| Compound | Space group | Case | Method | Film refractive index at 193 nm | Film extinction coefficient at 193 nm |
|---|---|---|---|---|---|
| Nd2Co2Al | Immm | gap: HSE06, wavelength: 193, period: 100, width: 30, height: 150 | PBEsol, with independent particles | 1.31 | 1.93 |